Task: estimate the r²SCAN result for cubic Hf2Mn [Fd-3m, #227].
Answer: total magnetic moment per atom 0.00 μ_B/atom

Task: estimate the LDA+U result for cubic Ba2UMnS6 [Fm-3m, #225] (uniaxial strain ∥ [110]: +0.5%).
Answer: total magnetic moment per atom 0.50 μ_B/atom

Task: estimate the r2SCAN+U result for monoclinic Fe2SnCl6 [C2/m, #12].
Answer: total magnetic moment per atom 0.00 μ_B/atom

Q: What does r2SCAN+rVV10 give for monoclinic Tl2Cu2PuTe4 [C2/m, #12]?
A: The total magnetic moment per atom is 0.00 μ_B/atom.